Calculated properties

DFT (r2SCAN) run on monoclinic Sn₅Pd₂La₄ (C2/m, #12) finished: DOS(E_F) = 0.50 per eV per atom
DFT (r2SCAN) run on monoclinic Ag₂Pd₃As₂ (C2/m, #12) finished: ΔE_f = -0.20 eV per atom
DFT (r2SCAN) run on Hf3ZrO8 (P-1), (102) surface, ending in 4 O over 2 O finished: calculated forbidden gap width at the crystal surface = 4.20 eV
r2SCAN+rVV10 run on Cs2KCl3 (P-3m1) finished: electron effective mass in the ab plane = 0.42 mₑ, electron effective mass m_e* along the c direction = 0.45 mₑ
DFT (r2SCAN) run on trigonal Ga₃InN₄ (P3m1, #156) finished: C11 = 304 GPa, C12 = 117 GPa, C13 = 96.3 GPa, C33 = 365 GPa, C44 = 74.4 GPa, C14 = -0.7 GPa
DFT (r2SCAN) run on SrPdF6 (R-3) finished: ΔE_f = -2.58 eV per atom
r2SCAN+D3(BJ) run on monoclinic Pt₂TaSe₄STe (Cm, #8) finished: ΔE_f = -0.50 eV per atom
r2SCAN+U run on Ra3CoO5 (I4/mcm) finished: Co-site V_zz = -2.21 ×10²¹ V/m², EFG asymmetry parameter η at the Co site = 0.00, magnitude of C_Q(Co) = 22.4 MHz, highest NQR transition frequency for Co = 4.81 MHz